{"formula": "H4PF", "sg": "P-43m", "xc": "PBEsol", "unit-cell volume [Å³]": 50.58, "number of atoms in the cell": 6}
{"formula": "H2Al2TeSeO10", "sg": "C2", "xc": "HSE06", "volume of the conventional unit cell (32 atoms) [Å³]": 356.7, "volume per atom [Å³]": 11.15}
{"formula": "LiCuGa2Se4 (lithium copper gallium selenide)", "sg": "I-4", "xc": "r²SCAN", "unit cell volume [Å³]": 358.9, "number of formula units Z": 2}
{"formula": "CaCu3Ge4O12", "sg": "Im-3", "xc": "B3LYP", "volume of the conventional unit cell (40 atoms) [Å³]": 386.1, "volume per atom [Å³]": 9.652}
{"formula": "C18Br2F10N2S2", "sg": "P21/c", "xc": "HSE06+D3", "unit cell volume [Å³]": 996.8, "number of atoms in the cell": 68, "volume per atom [Å³]": 14.66}
{"formula": "Ca2RhAgN (calcium rhodium silver nitride)", "sg": "P4/mmm", "xc": "MACE-MPA-0 (machine-learned potential)", "unit cell volume [Å³]": 96.15, "number of atoms in the cell": 5, "volume per atom [Å³]": 19.23}
{"formula": "CsPbI3 (cesium lead iodide)", "sg": "Pm-3m", "xc": "MACE-MPA-0 (machine-learned potential)", "cell volume (Z = 1) [Å³]": 263.4}
{"formula": "PbSnSeTe", "sg": "P4/mmm", "xc": "PBEsol", "volume of the conventional unit cell (4 atoms) [Å³]": 120.2, "volume per atom [Å³]": 30.06}
{"formula": "GaBAsSb", "sg": "P3m1", "xc": "r²SCAN+D4", "cell volume V (Z = 3) [Å³]": 245.6}
{"formula": "CaPd2P4 (calcium palladium phosphide)", "sg": "I4/mmm", "xc": "rev-vdW-DF2", "volume of the unit cell [Å³]": 269.8, "number of formula units Z": 2, "volume per atom [Å³]": 19.27}
{"formula": "intermetallic Cu2InSn", "sg": "Pmmn", "xc": "r²SCAN+D3(BJ)", "unit cell volume (Z = 2) [Å³]": 144.7, "volume per atom [Å³]": 18.09}
{"formula": "intermetallic MnNi3", "sg": "P-6m2", "xc": "r²SCAN", "remark": "doubtful", "volume of the conventional unit cell (4 atoms) [Å³]": 46.21}
{"formula": "CaNiP2O7", "sg": "P-1", "xc": "r²SCAN+U", "cell volume [Å³]": 248.8, "number of atoms in the cell": 22, "volume per atom [Å³]": 11.31}
{"formula": "intermetallic NbCrNi6", "sg": "Pmm2", "xc": "r²SCAN", "cell volume V [Å³]": 92.16, "number of formula units Z": 1}
{"formula": "CaY2Te4 (calcium yttrium telluride)", "sg": "P2/m", "xc": "r²SCAN+rVV10", "volume of the conventional unit cell [Å³]": 239.3, "number of formula units Z": 1}
{"formula": "CeRhAs (cerium rhodium arsenide)", "sg": "Pnma", "xc": "PBEsol", "volume of the unit cell [Å³]": 230.6, "number of formula units Z": 4, "volume per atom [Å³]": 19.22}